Simulation summary

TiVSi2 [Pmc21] by r²SCAN → unit cell volume 110.7 Å³, number of formula units Z 2, volume per atom 13.84 Å³
trigonal Mo3N4H [P3m1, No. 156] by GGA-PBEsol → unit cell volume 75.12 Å³, number of atoms in the cell 8, volume per atom 9.390 Å³
Cd3SSe2 [P31m] by PET-MAD-S 1.6 (machine-learned potential) → unit cell volume 331.3 Å³, number of formula units Z 2, volume per atom 27.61 Å³
tetragonal Ca4BiTe2I [I4/mmm, No. 139] by r²SCAN+rVV10 → unit cell volume 526.7 Å³, number of atoms in the cell 16, volume per atom 32.92 Å³
orthorhombic Hg5Cd2Se2I10 [Amm2, No. 38] by GGA-PBE → unit cell volume (Z = 2) 2862 Å³
orthorhombic MgZr3Pt2CuAl2 [Amm2, No. 38] by GGA-PBEsol → unit cell volume 313.8 Å³, number of atoms in the cell 18
monoclinic InGaS3 [C2/m, No. 12] by GGA-PBEsol → unit cell volume (Z = 4) 420.0 Å³
Pt2AsTe [P-6m2] by mBEEF → unit cell volume 76.45 Å³, number of formula units Z 1, volume per atom 19.11 Å³